Simulation summary

compound	symmetry	theory	remark	result
tetragonal Ge1 Ta2	#139	r2SCAN meta-GGA	-	unit cell volume 101.9 Å³; number of atoms in the cell 6; volume per atom 16.99 Å³
monoclinic Au1 Cu3 Pd1	#8	r2SCAN meta-GGA	-	unit cell volume (10 atoms) 135.1 Å³; volume per atom 13.51 Å³
trigonal C2 Cs1 K1 Pt1	#156	r2SCAN meta-GGA	-	unit cell volume 134.5 Å³; number of formula units Z 1
tetragonal O2 Pb1 Th2	#139	r2SCAN meta-GGA	-	unit cell volume 211.1 Å³; number of formula units Z 2
KFeO2	P212121	r²SCAN+U	-	volume of the unit cell 249.8 Å³; number of formula units Z 4; volume per atom 15.61 Å³
tetragonal C1 N3 Nb1 Ti3	#123	DFT (PBEsol)	-	unit cell volume 78.20 Å³; number of atoms in the cell 8
Cu4Sn2BiSb	F222	DFT (PBEsol)	-	cell volume V 626.5 Å³; number of formula units Z 4; volume per atom 19.58 Å³
cubic In1 N1	#216	DFT-LDA	-	cell volume V (Z = 4) 122.3 Å³
Ta2CoSi2	P4/mbm	optB88-vdW	-	volume of the unit cell (10 atoms) 143.4 Å³; volume per atom 14.34 Å³
tetragonal Sc2 Ti1 Zn1	#123	PET-MAD-S 1.6 (machine-learned potential)	-	unit cell volume 78.88 Å³; number of atoms in the cell 4
rhombohedral O3 W2	#167	DFT (PBEsol)	-	unit-cell volume (hexagonal axes) 314.1 Å³; number of atoms in the cell 30
trigonal Co1 O5 Sr3	#147	r2SCAN meta-GGA	-	unit cell volume (Z = 2) 279.9 Å³
chlorargyrite (AgCl)	-	DFT (PBE)	-	unit-cell volume (8 atoms) 176.2 Å³
hexagonal Cl1 Li1	#194	DFT (PBE)	-	unit cell volume 80.36 Å³; number of atoms in the cell 4
tetragonal Cu1 Se2 Sr1	#123	r2SCAN meta-GGA	-	unit cell volume (4 atoms) 100.4 Å³; volume per atom 25.11 Å³
orthorhombic Mg1 Pt4 Sc1 Si2	#38	r2SCAN meta-GGA	-	unit cell volume 251.5 Å³; number of atoms in the cell 16
trigonal Ag3 Au3 Cu1 In5	#156	HSE06 hybrid DFT	-	conventional cell volume (12 atoms) 263.5 Å³
NiO	Fm-3m	MS2	not the ground state; doubtful	cell volume V 73.49 Å³; number of atoms in the cell 8
tetragonal ordered HgSe0.75S0.25	#121	r²SCAN+rVV10	-	unit cell volume 449.8 Å³; number of atoms in the cell 16
VCr7Co4As12	Pm	DFT (PBE)	-	unit cell volume 354.0 Å³; number of formula units Z 1
triclinic Ag1 Cu1 Ga2 Se2 Te2	#1	HISS	-	volume of the conventional unit cell (Z = 1) 207.4 Å³
tetragonal Al1 O4 Ta1	#88	DFT (PBE)	-	volume of the conventional unit cell (24 atoms) 236.1 Å³; volume per atom 9.836 Å³
tetragonal Ga1 Pd2 Y3	#123	SG4	-	unit-cell volume 127.6 Å³; number of atoms in the cell 6; volume per atom 21.27 Å³
tetragonal As1 Li2 P1 Zn2	#115	DFT (PBEsol)	-	volume of the conventional unit cell 96.44 Å³; number of formula units Z 1
orthorhombic O2 Ti1 V3 Zr2	#44	r2SCAN meta-GGA	-	conventional cell volume 218.0 Å³; number of atoms in the cell 16
rhombohedral O2 Sc1 Tl1	#166	r²SCAN+rVV10	-	unit cell volume (hexagonal axes, Z = 3) 172.8 Å³; volume per atom 14.40 Å³
tetragonal Ge2 La1 Ni2	#139	DFT-LDA	-	unit cell volume 164.1 Å³; number of formula units Z 2
MgZn5Te6	R3	DFT (PBEsol)	-	conventional cell volume (hexagonal axes, Z = 3) 1033 Å³
rhombohedral Al1 Li1 O6 Pb1 Sn1	#146	r²SCAN-L	-	unit cell volume (hexagonal axes) 335.3 Å³; number of atoms in the cell 30; volume per atom 11.18 Å³
cubic Ba1 Nb1 O6 Sr1 Zr1	#216	LAK	-	unit cell volume (Z = 4) 581.7 Å³
cubic Ga1 Ir1 Li2	#216	DFT (PBEsol)	-	unit cell volume (16 atoms) 207.4 Å³
tetragonal Cs1 F5	#139	r2SCAN meta-GGA	-	conventional cell volume 206.5 Å³; number of formula units Z 2